Calculated properties

compound; space group; functional; remark; result
Mg2Sc2MoWO8; C2/m; HSE; "not the ground state; doubtful: the cells may be in different spin or electronic states, so their differences needn't come from the stated change"; "unit-cell volume 326.4 Å³; number of formula units Z 2"
Ag6As2O6SeS; R3, #146; HISS+SOC; -; "conventional cell volume (hexagonal axes) 861.6 Å³; number of atoms in the cell 48"